At the r²SCAN+rVV10 and HSE06 level, Eu4OBr6 (space group P63mc) shows an optical permittivity ε_opt of 3.75, an ε_ion of 4.73, a refraction index of 1.94, a birefringence of 0.019, a normal-incidence reflectance below the band gap of 0.102 and an electronic polarisability of 34.8 Å³ per formula unit.
According to r2SCAN, Sr3Pt8Ge (space group R3m) has an average atomic basin volume of strontium from Bader analysis of 16.5 Å3, an average atomic basin volume of platinum from Bader analysis of 21.1 Å3 and an average atomic basin volume of germanium from Bader analysis of 18.7 Å3.
According to HSE06, Pr4N2Te3 (space group Pnma) (remark: 4f levels left out) has a calculated bandgap energy of 1.35 eV.
At the r²SCAN+rVV10 with HSE06 band edges level, O on P's site in SrCa2P2 (space group P-3m1) shows a zero-phonon line for hole capture in charge state 0 of 1.81 eV, an E_rel (h⁺ capture at q = 0) of 0.65 eV, a mean phonon energy ħω for hole capture at q = 0 of 30 meV, a lower bound on the HR factor for hole capture at charge 0 of 21.8, a classical activation barrier to radiationless hole capture at a centre of charge 0 of 0.52 eV and a PL band maximum ħω_max for radiative capture of a VBM hole in charge state 0 of 1.16 eV.
At the r²SCAN+rVV10 level, C18H22N2O6 (space group C2) shows a band gap pressure coefficient of -90.5 meV/GPa, a calculated band gap volume deformation potential of 1.04 eV, a calculated hydrostatic deformation potential of the lowest direct gap (dE/d ln V) of 0.68 eV and a bulk modulus B of 11.5 GPa.
At the HSE06 with spin–orbit coupling level, electrons in Sb2Te3 (space group P-3m1) shows a peak τ-scaled power factor σS²/τ at 300 K under the constraint abs(S) ≥ 100 μV K⁻¹ of 4.6 ×10¹⁰ W/(m K² s).
At the r²SCAN+rVV10 level, NaAg3Cl6 (space group Cmmm) shows a ρλ along the worst axis of 129 ×10⁻¹⁶ Ω m².
According to PBEsol, ordered Ba0.5Ca1.5Zn (space group P4mm) has a lowest zone-centre optic mode frequency (negative when imaginary) of 42.61 1/cm.
According to r2SCAN, NiCo4VS8 (space group R3m) has an average on-site force constant of Ni of 179 N/m, an average on-site force constant of Co of 207 N/m, an average on-site force constant of V of 283 N/m and an average on-site force constant of S of 199 N/m.
According to r²SCAN+rVV10, Pnnm CuSe2(010) on P63mc GaN(11-20) has a minimum distance across the interface d_min of 1.90 Å and an interfacial dipole of 0.0236 eV.
At the r2SCAN level, YPt2CuSi2 (space group P-3m1) shows an imaginary part of the dielectric constant due to interband transitions at 3 eV of 7.7 and an imaginary part of the dielectric constant due to interband transitions at 5 eV of 8.9.
At the LDA level, Al7As4Sb3 (space group R3m) shows an electron effective mass m* of 0.10 m₀.